Hf0.25Sc0.75B2 in P6/mmm, random-alloy phase by DFT-r2SCAN -> mean atomic volume 10.0 A^3/atom
triclinic RbGeTaS5 in P-1 by r²SCAN+rVV10 -> n(Rb 4p) per atom summed over filled states 6.0, occupied Rb 4p band center relative to the valence band maximum -9.88 eV, n(Ge 4s) per atom summed over filled states 1.2, occupied Ge 4s band center relative to the valence band maximum -9.59 eV, n(Ge 4p) per atom summed over filled states 2.2, n(Ta 5d) per atom summed over filled states 3.5
trigonal LaCr(PO4)2 in P-3 by r²SCAN+U and HSE06 -> largest ωLO among the polar modes 1169 cm^-1
monoclinic Y2Au2Al3 in C2/m by DFT-r2SCAN -> width of the photon-energy range with hyperbolic dispersion 0.00 eV, mean interband ε″ (800–2500 nm) 45